According to r2SCAN, ZrRhIn2 in I4/mmm, no. 139 has an interband part of Im ε(ω) at a photon energy of 3 eV of 18 and an interband part of Im ε(ω) at a photon energy of 5 eV of 9.2.
According to r2SCAN, NbV3W4 in P4/mmm has an interband part of Im ε(ω) at a photon energy of 3 eV of 20 and an interband part of Im ε(ω) at a photon energy of 5 eV of 23.
At the r2SCAN level, La2NiRh in Amm2 shows an interband part of Im ε(ω) at a photon energy of 0.5 eV of 30, an interband part of Im ε(ω) at a photon energy of 0.75 eV of 26, an interband part of Im ε(ω) at a photon energy of 1 eV of 30, an interband part of Im ε(ω) at a photon energy of 1.25 eV of 26, an interband part of Im ε(ω) at a photon energy of 1.5 eV of 28 and an interband part of Im ε(ω) at a photon energy of 2 eV of 27.
According to r2SCAN, Y2NbRu5B2 in P4/mbm, no. 127 has an interband part of Im ε(ω) at a photon energy of 3 eV of 23 and an interband part of Im ε(ω) at a photon energy of 5 eV of 11.
According to r2SCAN, Y2Ni2Al in Immm has an interband part of Im ε(ω) at a photon energy of 3 eV of 10 and an interband part of Im ε(ω) at a photon energy of 5 eV of 5.2.
At the r2SCAN level, Sc2MgPt4Zn in R-3m, no. 166 shows an interband part of Im ε(ω) at a photon energy of 0.5 eV of 90, an interband part of Im ε(ω) at a photon energy of 0.75 eV of 36, an interband part of Im ε(ω) at a photon energy of 1 eV of 12, an interband part of Im ε(ω) at a photon energy of 1.25 eV of 7.8, an interband part of Im ε(ω) at a photon energy of 1.5 eV of 7.5 and an interband part of Im ε(ω) at a photon energy of 2 eV of 4.5.
According to r2SCAN, NaGe6As6 in C2/m, no. 12 has an interband part of Im ε(ω) at a photon energy of 3 eV of 14 and an interband part of Im ε(ω) at a photon energy of 5 eV of 13.
At the r2SCAN level, TaMoGaC in P-6m2, no. 187 shows an interband part of Im ε(ω) at a photon energy of 3 eV of 16 and an interband part of Im ε(ω) at a photon energy of 5 eV of 9.2.